ordered Ca2Sb0.5As0.5 (I4mm, tetragonal) | r2SCAN+rVV10 | cell volume V (12 atoms): 346.8 Å³